Simulation summary

calcium cobalt silicide (CaCo₅Si₃) [Cmcm] | r2SCAN | plasma frequency: 2.88 eV | RMS Fermi velocity: 3.21 ×10⁵ m/s | ρ·λ: 20.4 ×10⁻¹⁶ Ω m² | minimum unscreened plasma frequency: 2.33 eV | ħω_p (max): 3.68 eV | resistivity × MFP along the best axis: 12.7 ×10⁻¹⁶ Ω m²
bismuth scandium telluride (BiScTe₃) [R3m] | r2SCAN+rVV10 and r2SCAN (remark: signs depend on the cell's orientation) | piezoelectric matrix element e15 (stress-charge form): -0.46 C m⁻² | piezoelectric matrix element e22 (stress-charge form): -0.63 C m⁻² | piezoelectric matrix element e31 (stress-charge form): -0.52 C m⁻² | piezoelectric matrix element e33 (stress-charge form): -0.95 C m⁻²
C10H14GeN6O4 [C2/c] | r2SCAN+rVV10 | O 2p orbital occupancy per atom: 4.6 | VBM-referenced center of mass of the occupied O 2p partial DOS: -4.28 eV | N 2p orbital occupancy per atom: 3.2 | VBM-referenced center of mass of the occupied N 2p partial DOS: -4.28 eV | H 1s orbital occupancy per atom: 0.6 | VBM-referenced center of mass of the occupied H 1s partial DOS: -4.72 eV
hexagonal La(0001) deposited on hexagonal InGaO₃(0001) | r2SCAN+rVV10 | shortest interatomic distance across the interface: 2.27 Å | interfacial dipole energy: -0.88 eV
C₁₈H₂₀O₈P₂Pb [C2] | HSE06 | calculated VBM–CBM gap: 5.15 eV
Sr-Cu-Ag compound SrCu₄Ag [F-43m] | PET-MAD-S 1.6 (machine-learned potential) (remark: without LO-TO splitting) | highest-frequency Γ mode without LO–TO splitting: 211 cm⁻¹
barium nickel scandium sulfide (BaNiScS₃) [Cmcm] | r2SCAN | Bader volume averaged over Ba sites: 25.2 Å^3 | Bader volume averaged over Ni sites: 12.4 Å^3 | Bader volume averaged over Sc sites: 10.2 Å^3 | Bader volume averaged over S sites: 26.3 Å^3
Mn-Au-Sn compound MnAu₂Sn₆ [Immm] | r2SCAN | modulus of elasticity in shear: 14.4 GPa | E: 40.4 GPa | Poisson's ratio: 0.40 | crystallographic density D_x: 8.72 g/cm³ | bulk modulus −V(∂P/∂V): 65.4 GPa | universal anisotropy factor A_U: 0.57
CuIn₃As₂Se₂ [P-4m2], interstitial Ni | the study of a defect (r2SCAN+rVV10, against HSE06's band edges) | formation energy of the defect with the Fermi level at mid-gap, under growth conditions that favour it: 1.61 eV | energy to form the interstitial from its elemental reservoir at a mid-gap Fermi level: 1.21 eV
HfSiO4 [I41/amd], La on Hf's site next to Si on Hf's site | r2SCAN (remark: the host may rearrange around La_Hf–Si_Hf(+1)) | pairing energy (> 0 is attractive) for (La_Hf-Si_Hf) (q = +1) from La_Hf (q = 0) + Si_Hf (q = +1): 0.66 eV
cubic V₃Sn(100) deposited on tetragonal Ag₂BaGeS₄(001) | r2SCAN+rVV10 with HSE06 band edges (remark: this method failed a lab check: a barrier's change between two metals on one substrate) | electron Schottky barrier: 0.88 eV | hole Schottky barrier: 0.75 eV
aluminum vanadium oxide (Al₃VO₆) [Pna2₁] | r2SCAN+U | ΔH_f: -3.14 eV atom⁻¹
B2 FeAl | MACE-MPA-0 (a learned potential that was trained on PBE), at its own relaxed structure and not DFT's | ΔH_f: -0.32 eV atom⁻¹; vs expt.: formation enthalpy -0.26 eV/atom (B2)
C₂₀H₃₄N₆NiO₄ [P-1] | r2SCAN+rVV10 | separation of the two highest valence bands in the VBM spin channel: 0.95 eV | energy separation between the spin-up and spin-down valence-band maxima: 1.02 eV
amorphous Al61Sr39 oxide | r2SCAN (remark: a learned potential made the glass) | static dielectric constant ε_0: 10.258
cesium actinium plutonium selenide (Cs₃AcPu₂Se₆) [C2/m] | r2SCAN+rVV10 | zz component of the Ac electric-field-gradient tensor in its principal axis system: 15.4 ×10²¹ V/m² | η_Q(Ac): 0.04
Ag-Cu-Bi compound AgCu₄Bi [F-43m] | MS-B86bl (remark: doubtful) | electronic density of states near the Fermi level (within about 0.4 eV): 0.237 states/eV per atom
La-Y-Sn compound LaYSn₆ [Fm-3m] | r2SCAN | V/N: 26.8 Å^3/atom
BaSi₆ON₈ [Imm2] | r2SCAN | Fröhlich binding energy for holes: 244 meV | Fröhlich binding energy for electrons: 161 meV
Cd3Y6Al2In [Immm] | LDA (remark: doubtful: it includes the strain energy of another functional's geometry) | ΔH_f: -0.43 eV atom⁻¹
Sc-Fe-Ru-In compound Sc₂FeRuIn₂ [Amm2], +1.2% strain applied along the [100] axis | SOGGA | min. optical phonon freq. at Γ (imag. as negative): 110.3 cm⁻¹
Y-Sc-Ag-Sn compound YScAg₂Sn₂ [P3m1] | r2SCAN | volume-normalized absorption cross section of a small nanosphere in water (400–700 nm): 13 μm²/μm³ | volume-normalized absorption cross section of a small nanosphere in water (700–1350 nm): 2.8 μm²/μm³
tin telluride (Sn₂Te₅) [C2/m] | HSE06 + SOC | undoped electrical conductivity normalised by relaxation time τ (third principal axis, 300 K): 0.00089 ×10¹⁸ per Ω m s | undoped electrical conductivity normalised by relaxation time τ (third principal axis, 600 K): 0.053 ×10¹⁸ per Ω m s | undoped electrical conductivity normalised by relaxation time τ (third principal axis, 900 K): 0.30 ×10¹⁸ per Ω m s
Na₂CeGeSe₄ [P2/m] | r2SCAN+rVV10 | hole effective mass at 9° from the a* axis: 0.77 m_e | b-axis hole effective mass: 0.80 m_e | hole mass 9° off the c-axis: 2.5 m_e
Sc-Mg-Co compound Sc₂MgCo [P4/mmm] | r2SCAN | V/N: 19.8 Å^3/atom
β-Mo₂N | r2SCAN | elastic stiffness coefficient c33: 425 GPa | elastic stiffness coefficient c44: 47.4 GPa | elastic stiffness coefficient c66: 163 GPa
tin vanadium fluoride (Sn₂VF₈) [C2/m] | r2SCAN+U+rVV10 | absolute difference between majority- and minority-spin VBM energies: 0.32 eV | energy of the other spin channel's band edge above the conduction band minimum: 0.72 eV
strontium zinc titanium oxide (Sr₄ZnTi₃O₁₂) [Im-3m] | HSE06 | calculated VBM–CBM gap: 0.00 eV
Rh-Cu-Zn compound Rh₃CuZn₂ [Cmmm] | r2SCAN | zz component of the Cu electric-field-gradient tensor in its principal axis system: -0.54 ×10²¹ V/m² | η_Q(Cu): 0.63 | absolute value of eQV_zz/h at the copper nucleus: 2.86 MHz | highest-frequency Cu NQR line: 1.52 MHz
CoOs3Ga [Cm] | MACE-MPA-0 (machine-learned potential) | ΔH_f: 0.15 eV atom⁻¹
W-Ni-Cu compound WNi₄Cu [C2/m] | r2SCAN | shortest Ni–Ni distance: 2.51 Å | shortest Ni–Cu bond length: 2.52 Å | shortest W–Ni bond length: 2.52 Å
Sc-Pt-Zn compound Sc₃Pt₄Zn₄ [Immm] | r2SCAN | calculated VBM–CBM gap: 0.00 eV